Task: estimate the r2SCAN result for Pt2CuAg (R-3m, #166).
Answer: L* 83, color coordinate a* 1, b* value 4 and C* (CIELAB color) 4

Task: estimate the r2SCAN result for YPd5Au2 (I4/mmm, #139).
Answer: ⟨V_Bader⟩(Y) 13.0 Å^3, ⟨V_Bader⟩(Pd) 17.1 Å^3 and ⟨V_Bader⟩(Au) 17.6 Å^3

Task: estimate the r2SCAN result for Ni5AuSn6 (R-3, #148).
Answer: mean density of states in a window of roughly ±0.4 eV centred on EF 0.455 states/eV per atom

Task: estimate the r2SCAN+rVV10 result for La4InBiO (Cmcm, #63).
Answer: saturation magnetization 0.087 T and Fermi-level spin polarization 36 %

Task: estimate the r2SCAN result for Hf6CrSn2 (P-62m, #189).
Answer: elastic tensor component C11 173 GPa, elastic tensor component C12 68.9 GPa, elastic tensor component C13 109 GPa, elastic tensor component C33 110 GPa and elastic tensor component C44 81.7 GPa

Task: estimate the r2SCAN result for LaMg3In2 (C2/m, #12).
Answer: product of resistivity and electron mean free path along the least favourable axis 60.1 ×10⁻¹⁶ Ω m²

Q: What does r2SCAN give for the complex formed by oxygen at the nitrogen position and oxygen at the nitrogen position in boron nitride (BN) (F-43m, #216)?
A: The pairing energy ((O_N-O_N)^{2+} from O_N^{+} + O_N^{+}, energy released on pairing) is -0.74 eV and the pairing energy ((O_N-O_N)^{0} from O_N^{-} + O_N^{+}, energy released on pairing) is 1.93 eV.

Task: estimate the r2SCAN+rVV10 result for Ba2SrIn2As4 (C2/m, #12).
Answer: F_vib(50 K) 20 meV atom⁻¹, F_vib(100 K) 14 meV atom⁻¹, F_vib(200 K) -14 meV atom⁻¹, F_vib(298 K) -52 meV atom⁻¹, F_vib(600 K) -216 meV atom⁻¹ and F_vib(1000 K) -492 meV atom⁻¹

Q: What does r2SCAN + spin-orbit coupling give for valence-band holes in BaCuTeF (P4/nmm, #129) (remark: The undoped crystal's own electrons and holes change the coefficient by 10 μV/K or more up to 10¹⁸ per cm³ at 900 K, and the second set's often at heavier doping and lower temperature too. Those values hang on the gap, and on giving electrons and holes the same relaxation time. r2SCAN usually makes a gap too narrow. HSE06 gives these bands a gap of 1.72 eV)?
A: The maximum PF/τ at 300 K is 5.3 ×10¹⁰ W/(m K² s), the maximum PF/τ at 600 K is 14 ×10¹⁰ W/(m K² s) and the maximum PF/τ at 900 K is 24 ×10¹⁰ W/(m K² s).

Q: What does r2SCAN give for the ordered Sr0.75Ca0.25Ge2 (21-31) surface (R32, #155)?
A: The surface energy is 0.63 J/m².

Q: What does r2SCAN give for Hf3SnC (Cmcm, #63)?
A: The average Bader charge of Hf is 1.32 e, the average Bader charge of Sn is -1.63 e and the average Bader charge of C is -2.34 e.

Task: estimate the r2SCAN result for Y2MgPd4Ga3 (P-4m2, #115).
Answer: Y-4d N(EF) per eV per Y atom 0.86, Pd-4d N(EF) per eV per Pd atom 0.22, Ga-4s N(EF) per eV per Ga atom 0.049 and Ga-4p N(EF) per eV per Ga atom 0.56

Q: What does r2SCAN + spin-orbit coupling give for valence-band holes in Y(CN2)F (P21/m, #11)?
A: The maximum PF/τ at 300 K is 11 ×10¹⁰ W/(m K² s), the maximum PF/τ at 600 K is 33 ×10¹⁰ W/(m K² s) and the maximum PF/τ at 900 K is 51 ×10¹⁰ W/(m K² s).

Q: What does r2SCAN give for orthorhombic Y2TiO5 (Pnma, #62)?
A: The elongation of the Wulff polyhedron is 1.11, the equilibrium morphology flatness is 1.25, the area fraction of the dominant facet family in the Wulff shape is 52 %, the average surface energy of the equilibrium crystal shape is 1.056 J/m², the ΔEf (5 nm particle) is -3.619 eV atom⁻¹ and the sphericity of the equilibrium crystal shape is 0.86.

Task: estimate the r2SCAN+rVV10 result for amorphous Al0.84Si0.16Ox (remark: a learned potential made the glass).
Answer: 300 K min. thermal conductivity (Cahill-Pohl) 1.4 W m-1 K-1, high-temperature k_min from the Cahill model 1.8 W m-1 K-1, longitudinal speed of sound 7.57 km/s and transverse sound velocity vt 4.21 km/s

Q: What does r2SCAN give for MoFeSn (F-43m)?
A: The energy above the convex hull is 228 meV atom⁻¹, the energy of cohesion is 4.29 eV atom⁻¹, the calculated density is 9.00 g/cc and the formation energy with SOC is 0.228 eV atom⁻¹.